Computed values

ferroelectric lithium tantalate [R3c], N in an interstitial position (N_i) | HSE06 | transition level above valence band (0/-1): 3.37 eV | transition level below conduction band (0/-1): 2.03 eV | transition level above valence band (-1/-3): 4.14 eV | transition level below conduction band (-1/-3): 1.26 eV